Calculated properties

Task: estimate the r²SCAN result for TiZrGe2Si2 (C2, monoclinic).
Answer: unit cell volume 194.3 Å³, number of atoms in the cell 12 and volume per atom 16.19 Å³

Task: estimate the r²SCAN result for AcRhF6 (R-3).
Answer: unit cell volume (hexagonal axes) 306.7 Å³ and number of atoms in the cell 24

Task: estimate the r2SCAN+rVV10 result for C16H10ClNO2 (P-1, triclinic).
Answer: unit cell volume (Z = 2) 615.6 Å³

Q: What does r2SCAN+rVV10 give for K3Au3SbAs (R3m)?
A: The unit cell volume (hexagonal axes) is 676.1 Å³, the number of formula units Z is 3 and the volume per atom is 28.17 Å³.

Q: What does GGA-PBEsol give for MoTi (Cmmm, orthorhombic)?
A: The unit cell volume (Z = 2) is 61.60 Å³.

Q: What does r²SCAN give for ZnHg4Hf2 (P4/mmm, tetragonal)?
A: The unit cell volume is 146.4 Å³ and the number of formula units Z is 1.

Task: estimate the r²SCAN result for SnPbSeTe (P4/mmm, tetragonal).
Answer: unit cell volume (Z = 1) 124.2 Å³

Q: What does r2SCAN+D3(BJ)-ATM give for Sn2LiKBr6 (R3, rhombohedral)?
A: The unit cell volume (hexagonal axes) is 1001 Å³, the number of formula units Z is 3 and the volume per atom is 33.35 Å³.